First-principles data

When rhombohedral V<sub>3</sub>IrGaTe<sub>8</sub> [R3m] is calculated with HSE06 hybrid DFT (remark: another spin order may be lower), the net moment is 2.60 μB per formula unit.
We ran r2SCAN meta-GGA on rhombohedral Y<sub>4</sub>AgS<sub>2</sub> [R-3m] and found that its net moment is 0.00 μB per formula unit.
We ran LAK on orthorhombic TiIrCoAl [Pmmm] (remark: another spin order may be lower) and found that its net moment is 0.99 μB per formula unit.
We ran r2SCAN+U on orthorhombic RbPdCrF<sub>6</sub> [Amm2] and found that its net moment is 0.00 μB per formula unit.
When V6PdSb [Pm-3] is calculated with PBEsol+SOC (remark: other calculations of this phase find no net moment), the net moment is 1.48 μB per formula unit.
We ran r2SCAN+U on CsNiInF6 [F-43m] and found that its net moment is 0.00 μB per formula unit.
When tetragonal Th<sub>3</sub>Al<sub>2</sub> [P4/mbm] is calculated with r2SCAN meta-GGA, the net moment is 0.00 μB per formula unit.
We ran r2SCAN meta-GGA on Mn4AlC3 [P63/mmc] and found that its net moment is 0.00 μB per formula unit.
We ran r2SCAN meta-GGA on cubic MnAu<sub>3</sub> [Pm-3m] (remark: not the ground state) and found that its net moment is 4.71 μB per formula unit.
When rhombohedral ScInTe<sub>2</sub> [R-3m] is calculated with r2SCAN+rVV10, the net moment is 0.00 μB per formula unit.
We ran r2SCAN+rVV10 on trigonal GeSb<sub>2</sub> [P-3m1] and found that its net moment is 0.00 μB per formula unit.
We ran HSE06 hybrid DFT on TlY2CuSe4 [Cmcm] and found that its net moment is 0.00 μB per formula unit.